Computed values

## Lu3CaCO3 (Pmmm, orthorhombic)
DFT (r2SCAN) results
magnetic moment per formula unit: 0.00 μB

## VTiTa2O8 (Cm, monoclinic)
DFT-PBE results
remark: another spin order may be lower
magnetic moment per formula unit: 2.49 μB

## Pt4NiS5 (P4_2/mmc, tetragonal)
DFT (r2SCAN) results
magnetic moment per formula unit: 0.00 μB

## AsClF4 (Imm2, orthorhombic)
r2SCAN+rVV10 results
magnetic moment per formula unit: 0.00 μB

## BiInNi2Th2 (R3m, rhombohedral)
DFT (r2SCAN) results
magnetic moment per formula unit: 0.00 μB

## VHf (P-6m2, hexagonal)
DFT-PBE results
remark: another spin order may be lower
magnetic moment per formula unit: 1.22 μB

## Rb2MnV2O8 (P4bm)
DFT (r2SCAN) results
remark: another spin order may be lower
magnetic moment per formula unit: 3.0 μB

## V2ZnMgO6 (Amm2, orthorhombic)
PBEsol+SOC results
remark: another spin order may be lower
magnetic moment per formula unit: 2.0 μB

## ZnSiF6 (R-3, rhombohedral)
r2SCAN+rVV10 results
magnetic moment per formula unit: 0.00 μB

## Ni3Rh (Pmmn, orthorhombic)
DFT-PBEsol results
remark: another spin order may be lower
magnetic moment per formula unit: 2.98 μB

## Au2Pt3Sr3Ba (Cmcm, orthorhombic)
DFT (r2SCAN) results
magnetic moment per formula unit: 0.00 μB

## VTiC (I-42d, tetragonal)
DFT (r2SCAN) results
magnetic moment per formula unit: 0.00 μB